Simulation summary

Task: estimate the rMS-RPBEl result for CaPdBN (P4/nmm).
Answer: theoretical band gap 0.00 eV

Task: estimate the r²SCANh result for ScAgS₂ (P3m1).
Answer: theoretical band gap 2.55 eV

Task: estimate the rVV10 result for Pt₂Te₃S (P3̄m1).
Answer: theoretical band gap 0.00 eV

Q: What does DD-RSH-CAM give for Ag₃TiF₇ (R3m)?
A: The theoretical band gap is 5.55 eV.

Q: What does r²SCAN give for PdPt₃In₄ (R3)?
A: The theoretical band gap is 0.00 eV.

Q: What does HSE06 give for NaLi₂PSe₄ (I4̄2m)?
A: The theoretical band gap is 2.38 eV.

Task: estimate the HSE06 result for Sr₃GdCoO₆ (R3̄c).
Answer: theoretical band gap 4.15 eV

Q: What does HSE06 give for Cs₂(NO₃)(N₃) (P4̄2₁m)?
A: The theoretical band gap is 3.74 eV.

Task: estimate the HSE06 result for Rb₃CdH₅ (I4/mcm) ((001) biaxial strain, ε∥ = +2.4%, ε⊥ = 0).
Answer: theoretical band gap 4.17 eV

Task: estimate the HSE06 result for C₂₈H₃₆N₂O₄S₂ (P1̄).
Answer: theoretical band gap 2.81 eV

Q: What does r²SCAN give for Sr2Zn4GeSi3 (P-4m2)?
A: The theoretical band gap is 0.00 eV.

Task: estimate the TM result for S (P1̄) (under an applied pressure of 1 GPa).
Answer: theoretical band gap 2.16 eV
In experiments on S (native sulfur, Fddd) at ambient pressure, the band gap is 2.6 eV (approximate).